DFT results

Calculations on ZrCuRb$_{3}$S$_{4}$ (space group No. 4) with DFT (r2SCAN) yield a mass density of 3.24 g/cm3 and an energy above the lowest-energy combination of other phases of 39 meV per atom.
Calculations on InScZnS$_{4}$ (space group No. 74) with DFT (r2SCAN) yield a mass density of 3.97 g/cm3, an energy above the lowest-energy combination of other phases of 20 meV per atom and a cohesive energy E$_{c}$ of 4.14 eV/atom.